Computed values

formula & space group & method & result \\
\hline
Zr2NiAl4Si2 & I4/mmm & DFT (PBE) & unit cell volume (Z = 2) 296.8 Å³; volume per atom 16.49 Å³ \\
rhombohedral Zr2CN & R-3m & SevenNet-0 (machine-learned potential) & unit cell volume (hexagonal axes, Z = 3) 152.9 Å³ \\
PtNiCuRu & Imm2 & DFT (PBEsol) & unit cell volume 202.5 Å³; number of formula units Z 4; volume per atom 12.65 Å³ \\
TaTi7Si8 & Pmmm & DFT (LDA) & unit cell volume (16 atoms) 224.0 Å³ \\
SbF3 & Pm-3m & DFT (r2SCAN) & unit cell volume (Z = 1) 83.89 Å³ \\
orthorhombic diruthenium phosphide & Pnma & DFT (PBEsol) & unit cell volume 154.8 Å³; number of formula units Z 4 \\
KLiSeO4 & F-43m & LAK & unit cell volume (28 atoms) 514.7 Å³ \\
monoclinic Zn4SeS3 & Cm & DFT (r2SCAN) & unit cell volume 323.4 Å³; number of atoms in the cell 16 \\
cubic Ba2AlPaO6 & Fm-3m & DFT (r2SCAN) & unit cell volume (40 atoms) 566.4 Å³ \\
rhombohedral YAl4N5 & R-3m & DFT (PBE) & unit cell volume (hexagonal axes, Z = 3) 292.5 Å³; volume per atom 9.749 Å³ \\
orthorhombic Sr3Ag2Sn2 & Pbcm & DFT (r2SCAN) & unit cell volume 837.5 Å³; number of atoms in the cell 28; volume per atom 29.91 Å³ \\
monoclinic Ga5P2As3 & Cm & DFT (PBEsol) & unit cell volume 431.7 Å³; number of formula units Z 2 \\
CoPt & Pmma & DFT (PBEsol) & unit cell volume (Z = 2) 51.99 Å³ \\
monoclinic ZrPtS4 & P2/m & PET-OMAD-S+D3(BJ) (machine-learned potential) & unit cell volume 110.1 Å³; number of formula units Z 1; volume per atom 18.34 Å³ \\
rhombohedral BiCuSe2 & R-3m & r2SCAN+rVV10 & unit cell volume (hexagonal axes) 264.6 Å³; number of atoms in the cell 12 \\
orthorhombic antimony(III) telluride & Pnma & PET-MAD-S 1.6+D3(BJ) (machine-learned potential) & unit cell volume (Z = 4) 670.6 Å³ \\
monoclinic Sr6Ag3AlSn2 & C2 & DFT (r2SCAN) & unit cell volume 797.9 Å³; number of atoms in the cell 24; volume per atom 33.25 Å³ \\
monoclinic MnRuAs4 & P2/m & DFT (r2SCAN) & unit cell volume 103.3 Å³; number of formula units Z 1 \\
orthorhombic BaSrPt2Sn6 & Amm2 & r2SCAN+SOC & unit cell volume 533.3 Å³; number of atoms in the cell 20 \\
tetragonal PdAuSn & I4mm & optB88-vdW & unit cell volume 116.4 Å³; number of formula units Z 2 \\
Ba4SI3 & P2/c & DFT (PBEsol) & unit cell volume 605.0 Å³; number of formula units Z 2 \\
rutile-type zirconium dioxide & - & DFT (LDA) & unit cell volume 74.97 Å³; number of atoms in the cell 6 \\
cubic PdAu4Ag & F-43m & DFT (LDA) & unit cell volume 425.0 Å³; number of formula units Z 4 \\
hexagonal Au2Bi3 & P63/mmc & r2SCAN+rVV10 & unit cell volume (10 atoms) 269.9 Å³ \\
rhombohedral Bi6WO12 & R-3 & DFT (r2SCAN) & unit cell volume (hexagonal axes, 57 atoms) 883.9 Å³; volume per atom 15.51 Å³ \\
orthorhombic Sc2HfRh & Cmcm & DFT (r2SCAN) & unit cell volume 332.5 Å³; number of formula units Z 4 \\
niobium tin carbide MAX phase & - & DFT (r2SCAN) & unit cell volume (Z = 2) 127.3 Å³; volume per atom 15.91 Å³ \\
tetragonal Ni4MgMnSn2 & P4/mmm & DFT (PBE) & unit cell volume (8 atoms) 114.5 Å³ \\
rhombohedral rubidium lead trichloride & R-3c & WC & unit cell volume (hexagonal axes, 30 atoms) 1019 Å³ \\
rhombohedral Hf6TiC7 & R-3m & SevenNet-0 (machine-learned potential) & unit cell volume (hexagonal axes, 42 atoms) 514.6 Å³ \\
Au2InSi3 & P-4m2 & SOGGA & unit cell volume (Z = 1) 113.9 Å³ \\
Nb3Ag & C2/m & DFT (r2SCAN) & unit cell volume 1144 Å³; number of atoms in the cell 64 \\